DFT results

r2SCAN predicts that MgPtAl₂ [Cmcm, No. 63] has a size of the Al NMR quadrupolar coupling CQ of 5.50 MHz and a frequency of the uppermost Al NQR line of 1.64 MHz.
r2SCAN gives Sc₂GaF₉ [P-3m1, No. 164] a size of the Ga NMR quadrupolar coupling CQ of 1.11 MHz and a frequency of the uppermost Ga NQR line of 0.553 MHz.
r2SCAN predicts that AuRhTeO₆ [P-31c, No. 163] has a size of the O NMR quadrupolar coupling CQ of 8.49 MHz and a frequency of the uppermost O NQR line of 2.49 MHz.
r2SCAN+rVV10 predicts that TiVTe₄ [C2/m, No. 12] has a size of the V NMR quadrupolar coupling CQ of 4.17 MHz and a frequency of the uppermost V NQR line of 0.838 MHz.
r2SCAN+rVV10 predicts that Rb2LiInBi2 [Ibam] has a size of the Li NMR quadrupolar coupling CQ of 0.050 MHz, a frequency of the uppermost Li NQR line of 0.027 MHz, a Vzz at the In nucleus of 3.28 ×10²¹ V/m², an electric field gradient asymmetry η at the indium nucleus of 0.00, a size of the In NMR quadrupolar coupling CQ of 61.3 MHz and a frequency of the uppermost In NQR line of 10.2 MHz.
r2SCAN gives Ba2Sr3InGa5 [P-6m2] a size of the In NMR quadrupolar coupling CQ of 61.3 MHz and a frequency of the uppermost In NQR line of 10.2 MHz.
r2SCAN predicts that Sr₄Al₆O₁₂Te [I-43m, No. 217] has a size of the Al NMR quadrupolar coupling CQ of 4.99 MHz, a frequency of the uppermost Al NQR line of 1.50 MHz, a Vzz at the O nucleus of 2.23 ×10²¹ V/m², an electric field gradient asymmetry η at the oxygen nucleus of 0.73, a size of the O NMR quadrupolar coupling CQ of 1.38 MHz and a frequency of the uppermost O NQR line of 0.383 MHz.
r2SCAN gives Ti₄AuGaN₂ [P-6m2, No. 187] a size of the N NMR quadrupolar coupling CQ of 0.036 MHz and a frequency of the uppermost N NQR line of 0.027 MHz.
r2SCAN gives BaNiIn₂ [Cmcm, No. 63] a size of the Ni NMR quadrupolar coupling CQ of 7.40 MHz, a frequency of the uppermost Ni NQR line of 4.08 MHz, a Vzz at the In nucleus of 9.19 ×10²¹ V/m², an electric field gradient asymmetry η at the indium nucleus of 0.14, a size of the In NMR quadrupolar coupling CQ of 172 MHz and a frequency of the uppermost In NQR line of 28.5 MHz.
r2SCAN+U gives CsCuAlF₆ [Pnma, No. 62] a size of the Cu NMR quadrupolar coupling CQ of 158 MHz, a frequency of the uppermost Cu NQR line of 79.3 MHz, a Vzz at the Al nucleus of 1.69 ×10²¹ V/m², an electric field gradient asymmetry η at the aluminum nucleus of 0.10, a size of the Al NMR quadrupolar coupling CQ of 6.00 MHz and a frequency of the uppermost Al NQR line of 1.79 MHz.
r2SCAN+rVV10 gives Cs₂Rb₃KBr₆ [C2/m, No. 12] a size of the K NMR quadrupolar coupling CQ of 0.510 MHz and a frequency of the uppermost K NQR line of 0.264 MHz.
r2SCAN predicts that Ti₆ZnBi [Pm-3, No. 200] has a size of the Zn NMR quadrupolar coupling CQ of 1.21 MHz and a frequency of the uppermost Zn NQR line of 0.363 MHz.
r2SCAN predicts that HfCuGa₂ [P4/mmm, No. 123] has a size of the Cu NMR quadrupolar coupling CQ of 13.1 MHz, a frequency of the uppermost Cu NQR line of 6.54 MHz, a Vzz at the Ga nucleus of 9.09 ×10²¹ V/m², an electric field gradient asymmetry η at the gallium nucleus of 0.42, a size of the Ga NMR quadrupolar coupling CQ of 37.6 MHz and a frequency of the uppermost Ga NQR line of 19.3 MHz.
r2SCAN gives HfPdZn₁₁ [C2/m, No. 12] a size of the Pd NMR quadrupolar coupling CQ of 26.5 MHz and a frequency of the uppermost Pd NQR line of 7.86 MHz.
r2SCAN predicts that ordered In₀.₅Ga₀.₅F₂ [C2/m, No. 12] has a size of the Ga NMR quadrupolar coupling CQ of 26.9 MHz and a frequency of the uppermost Ga NQR line of 13.4 MHz.
r2SCAN gives PtCuZn [P3m1, No. 156] a size of the Zn NMR quadrupolar coupling CQ of 16.4 MHz and a frequency of the uppermost Zn NQR line of 4.93 MHz.
r2SCAN predicts that Ni5PdSbTe2 [I4mm] has a size of the Sb NMR quadrupolar coupling CQ of 49.2 MHz and a frequency of the uppermost Sb NQR line of 14.8 MHz.
r2SCAN gives ordered Sr₀.₂₅Ca₀.₇₅Zn [P4/mmm, No. 123] a size of the Zn NMR quadrupolar coupling CQ of 2.10 MHz and a frequency of the uppermost Zn NQR line of 0.589 MHz.
r2SCAN+rVV10 gives NaGaBr₄ (sodium tetrabromogallate) [Pnma, No. 62] a size of the Ga NMR quadrupolar coupling CQ of 7.58 MHz and a frequency of the uppermost Ga NQR line of 4.28 MHz.
r2SCAN gives CsRbSrF4 [I4mm] a size of the Rb NMR quadrupolar coupling CQ of 11.6 MHz, a frequency of the uppermost Rb NQR line of 5.81 MHz, a Vzz at the Sr nucleus of -0.012 ×10²¹ V/m², an electric field gradient asymmetry η at the strontium nucleus of 0.00, a size of the Sr NMR quadrupolar coupling CQ of 0.088 MHz and a frequency of the uppermost Sr NQR line of 0.015 MHz.
r2SCAN gives La2B2C3 [C2/m] a size of the B NMR quadrupolar coupling CQ of 3.06 MHz and a frequency of the uppermost B NQR line of 1.53 MHz.
r2SCAN gives HfTiAg2Ge4 [P4mm] a size of the Ti NMR quadrupolar coupling CQ of 3.11 MHz, a frequency of the uppermost Ti NQR line of 0.666 MHz, a Vzz at the Ag nucleus of 1.52 ×10²¹ V/m² and an electric field gradient asymmetry η at the silver nucleus of 0.76.
r2SCAN gives Fe₅ZnAl₂ [I4/mmm, No. 139] a size of the Al NMR quadrupolar coupling CQ of 3.17 MHz and a frequency of the uppermost Al NQR line of 0.935 MHz.
r2SCAN gives TiMnGa [P6₃/mmc, No. 194] a size of the Mn NMR quadrupolar coupling CQ of 50.8 MHz, a frequency of the uppermost Mn NQR line of 15.2 MHz, a Vzz at the Ga nucleus of 7.72 ×10²¹ V/m², an electric field gradient asymmetry η at the gallium nucleus of 0.00, a size of the Ga NMR quadrupolar coupling CQ of 31.9 MHz and a frequency of the uppermost Ga NQR line of 16.0 MHz.